First-principles data

mullite-type LaMn$_{2}$O$_{5}$, at a temperature of 600 K; r²SCAN+U; phonon thermal conductivity: 5.3 W/(m·K); isotopically pure κ$_{ph}$: 5.3 W/(m·K); κ$_{L}$ at 100 nm grain size: 3.7 W/(m·K); lattice contribution to the thermal diffusivity: 1.7 mm²/s; heat capacity at constant volume (C$_{v}$): 3.19 MJ/(m³ K); heat-capacity-weighted anharmonic phonon linewidth as a percentage of frequency: 2.3
a-GeO$_{2}$–TiO$_{2}$–ZrO$_{2}$ (50 mol% GeO$_{2}$, 26 mol% TiO$_{2}$, 24 mol% ZrO$_{2}$); r2SCAN meta-GGA (remark: a learned potential made the glass); zero-frequency dielectric constant: 14.636
Mg3Pd2In (P4/mmm); r2SCAN meta-GGA; ε$_{2}$ at 0.5 eV excluding the intraband (Drude) term: 118; ε$_{2}$ at 0.75 eV excluding the intraband (Drude) term: 42; ε$_{2}$ at 1 eV excluding the intraband (Drude) term: 21; ε$_{2}$ at 1.25 eV excluding the intraband (Drude) term: 22; ε$_{2}$ at 1.5 eV excluding the intraband (Drude) term: 33; ε$_{2}$ at 2 eV excluding the intraband (Drude) term: 14
hexagonal CuAlO$_{2}$ (10$\bar{1}$0)/TiO$_{2}$ (100) [P4$_{2}$/mnm] heterointerface; r²SCAN+rVV10 with HSE06 band edges; band offset VBM(film) − VBM(substrate): 1.46 eV; band offset CBM(film) − CBM(substrate): 1.58 eV
Ca2ZnN2 (I4/mmm); r²SCAN+SOC (remark: The undoped crystal's own electrons and holes change the coefficient by 10 μV/K or more up to 10¹⁹ per cm³ at 900 K, and the second set's often at heavier doping and lower temperature too. Those values hang on the gap, and on giving electrons and holes the same relaxation time. r2SCAN usually makes a gap too narrow. HSE06 gives these bands a gap of 1.63 eV); ratio of electrical conductivity to relaxation time at 600 K without doping: 0.0010 ×10¹⁸ per Ω m s; ratio of electrical conductivity to relaxation time at 900 K without doping: 0.043 ×10¹⁸ per Ω m s
c-Zr$_{3}$N$_{4}$ (I$\bar{4}$3d); r2SCAN meta-GGA; static dielectric constant ε$_{0}$: 44; vs expt.: Zr3N4 (amorphous): static permittivity 36 (film, grown by atomic layer deposition)
Ag$_{2}$BiScSe$_{4}$ (P2/m); r2SCAN meta-GGA; second-order elastic constant C$_{11}$: 75.7 GPa; second-order elastic constant C$_{12}$: 45.1 GPa; second-order elastic constant C$_{13}$: 52.8 GPa; second-order elastic constant C$_{22}$: 110 GPa; second-order elastic constant C$_{23}$: 49.9 GPa; second-order elastic constant C$_{33}$: 101 GPa
FeInAlF$_{6}$ (C2); r²SCAN+U; log-log slope of magnetic moment versus volume: 0.00; bulk modulus: 38.0 GPa
Ba$_{3}$SrPb$_{2}$O$_{6}$ (P$\bar{3}$m1); DFT (PBEsol); mean atomic volume: 20 Å³/atom
LaCuGe$_{3}$ (I4mm); HSE06 hybrid DFT; min. optical phonon freq. at Γ (imag. as negative): 76.32 cm^-1
InGaSSe (P3m1), sheet, 2 layers; rVV10 (remark: doubtful); surface EA: 5.3 eV
ScMg$_{2}$Pd$_{2}$Zn$_{2}$ (C2/m); r2SCAN meta-GGA; NN Pd–Zn separation: 2.61 Å; NN Mg–Pd separation: 2.74 Å; NN Sc–Pd separation: 2.77 Å
Mg₂Cd₄TeSSe₄ (C2/m, #12); PET-MAD-S 1.6 (machine-learned potential); formation energy from the elements: -0.9 eV per atom
Sc2S3-type Lu$_{2}$Se$_{3}$; HSE06 hybrid DFT; theoretical band gap: 2.0 eV
Ca$_{6}$Si$_{2}$NH (P2$_{1}$/c); r2SCAN meta-GGA; mean atomic volume: 22 Å³/atom
Sc3Ni2Ir (P-3m1); r2SCAN meta-GGA; DOS at E$_{F}$: 0.57 per eV per atom
Zr3IrCoNiAl3 (P-6), +3.6% biaxial strain in the (0001) plane, other dimensions held; DFT (PBEsol) (remark: doubtful); E(ε) − E(0): 40.87 meV/atom
Ti$_{8}$CoNi$_{3}$ (P4/mmm); r2SCAN meta-GGA; average volume of cobalt atoms by Bader partitioning: 17.8 Å^3; average volume of nickel atoms by Bader partitioning: 17.7 Å^3
orthorhombic Sr$_{2}$Si; r²SCAN with HSE06 band edges; p-type pinning level above the valence band edge: -0.03 eV; depth of the n-type pinning level below E$_{C}$: -0.65 eV
FrCoTaO$_{2}$F$_{4}$ (C2); HSE06 hybrid DFT; theoretical direct band gap: 4.47 eV; theoretical fundamental gap including spin–orbit effects: 4.41 eV
Zn$_{3}$P$_{2}$S$_{8}$ (P$\bar{3}$m1); r²SCAN shifted to the HSE06 gap; refractive index at 589 nm (E ⊥ c): 2.33; refractive index n in the crystallographic c direction at λ = 589 nm: 2.56
Ti$_{6}$C$_{4}$P (Cmcm); r2SCAN meta-GGA; number of electrons in occupied 3d states per Ti atom: 2.8; occupied Ti 3d band center relative to the Fermi level: -2.83 eV; number of electrons in occupied 2p states per C atom: 3.4; occupied C 2p band center relative to the Fermi level: -3.36 eV; number of electrons in occupied 3p states per P atom: 3.9; occupied P 3p band center relative to the Fermi level: -4.16 eV
YbBi$_{2}$O$_{4}$ (P2$_{1}$/m); r²SCAN+rVV10; total DOS at the Fermi energy calculated with SOC: 0.73 per eV per atom
CoH10As4O16 (P-1); r²SCAN+U+rVV10; convex hull distance ΔE$_{hull}$: 16 meV/atom; D$_{calc}$: 3.28 g/cm³
Mo3Mn2C (I4/mmm); r²SCAN+DMFT at 600 K with a fixed double counting; magnetic-ion PDOS normalized to the total DOS at the poorer DMFT gap edge (0 when the gap is absent or determined by a wide band): 0.00 %
NbFeCoIr (Pmmm); r²SCAN+SOC; Fe orbital magnetic moment (spin quantization axis along b): 0.056 Bohr magnetons
Be$_{5}$BO$_{5}$N (P3m1), (11$\bar{2}$0) face; r2SCAN meta-GGA; γ$_{surf}$: 1.7 J/m²
pyrite-type MnS$_{2}$; AM05; K$_{0}$: 162 GPa; vs expt.: bulk modulus 76 GPa (hauerite, static compression)
La2Mo2O7 (I41/a); r²SCAN+U and HSE06; frequency of the highest polar LO mode: 639 cm^-1
Fe$_{8}$Co$_{2}$Ga (C2/m), (001) face; r2SCAN meta-GGA; γ$_{surf}$: 2.3 J/m²
YCuZn (Cmcm), fixed YPdZn cell; DFT (PBEsol); electron-phonon coupling constant λ: 0.526; mean free path of electrons at room temperature: 4.731 nm
BaLa$_{2}$In$_{2}$S$_{7}$ (Pbam); optB88-vdW; mean atomic volume: 25 Å³/atom